Ti3WSi4 in Pm by PBE => conventional cell volume 117.2 Å³, number of formula units Z 1
PdSrPO6 in P312, trigonal by TM => conventional cell volume 112.4 Å³, number of formula units Z 1, volume per atom 12.49 Å³
Zr6CuAg in Pm-3 by EAM (force field) => conventional cell volume 170.0 Å³, number of atoms in the cell 8
AsSe2 in C2, monoclinic by HSE06+D3 => conventional cell volume 662.8 Å³, number of atoms in the cell 24
ZnCuPtTi in F-43m, cubic by r2SCAN => conventional cell volume (16 atoms) 225.8 Å³
ZnSr4 in I4/mmm, tetragonal by HSE06 => conventional cell volume (Z = 2) 457.3 Å³
Ba3SrNb2O9 in P63/m by HSE06 => conventional cell volume 494.1 Å³, number of formula units Z 2
Zn4CdSe5 in I-4m2, tetragonal by r2SCAN => conventional cell volume 477.4 Å³, number of formula units Z 2
AlScYN3 in Imm2, orthorhombic by PBEsol => conventional cell volume (12 atoms) 138.0 Å³
SrCa5Nb2O8 in I4/mmm by r2SCAN => conventional cell volume 419.0 Å³, number of atoms in the cell 32
Na2SnGeS3 in Cm by r2SCAN => conventional cell volume 673.1 Å³, number of formula units Z 4
vacancy-ordered double perovskite Rb2ZrCl6 in Fm-3m by MACE-MPA-0 (machine-learned potential) => conventional cell volume (36 atoms) 1162 Å³
NiCoFe2 in P4/mmm, tetragonal by PET-OMat-S (machine-learned potential) => conventional cell volume (Z = 3) 137.1 Å³
Hf3CN2 in P2/m, monoclinic by r2SCAN => conventional cell volume (12 atoms) 141.6 Å³
IrRbCl6 in R-3, rhombohedral by r²SCAN+rVV10 => conventional cell volume (hexagonal axes, Z = 3) 598.1 Å³, volume per atom 24.92 Å³
Si5GeC2 in I-42m by PBEsol => conventional cell volume 236.9 Å³, number of formula units Z 2